Ti3TaW4 (Cmm2) by MACE-MPA-0 (machine-learned potential) → unit-cell volume 262.8 Å³, number of formula units Z 2
Pt (Fm-3m) by MS2 → unit-cell volume 59.54 Å³, number of atoms in the cell 4
LuV2Ga4 (I4/mmm) by r2SCAN meta-GGA → unit-cell volume 220.1 Å³, number of atoms in the cell 14
LiSbSe$_2$ (C2/c) by r²SCAN+rVV10 → unit-cell volume (Z = 4) 376.6 Å³
La$_2$AlGe (C2) by r2SCAN meta-GGA → unit-cell volume 224.7 Å³, number of formula units Z 2
ScSbSe$_2$Te (R3m) by r²SCAN+rVV10 → unit-cell volume (hexagonal axes, Z = 3) 410.1 Å³, volume per atom 27.34 Å³
iron monoxide (P2$_1$/c) by r²SCAN+U → unit-cell volume (8 atoms) 100.8 Å³
TaVGe$_2$Si$_2$ (Amm2) by DFT-LDA → unit-cell volume (Z = 2) 170.6 Å³, volume per atom 14.22 Å³
Ba$_2$NCl (R$\bar{3}$m) by AM05 → unit-cell volume (hexagonal axes, Z = 3) 326.5 Å³
Y$_4$Ti$_3$NiO$_{12}$ (P$\bar{1}$) by SevenNet-0 (machine-learned potential) (remark: not the ground state) → unit-cell volume 233.1 Å³, number of atoms in the cell 20, volume per atom 11.66 Å³
Sc$_3$AlTa$_4$O$_{16}$ (P$\bar{1}$) by r²SCANh → unit-cell volume 274.3 Å³, number of atoms in the cell 24, volume per atom 11.43 Å³
PrCu16Zn7AlGe7S32 (P1) by B3LYP → unit-cell volume (64 atoms) 1294 Å³, volume per atom 20.22 Å³